Computed values

Compound  Space group  Theory  Remark  Result
uranium copper silicide (UCu2Si2)  P4/nmm  PBEsol  another spin order may be lower  total magnetic moment 2.19 μB per formula unit
Nb2Sn  I4/mmm  r²SCAN  -  net moment 0.00 μB/formula unit